Computed values

Task: estimate the r2SCAN result for the (10-10) surface plane of hexagonal MoSi2 (terminated by half a layer of Si, with Si beneath).
Answer: vacuum work function 4.67 eV
Measurements on MoSi2 (I4/mmm) find a work function of 4.73 eV.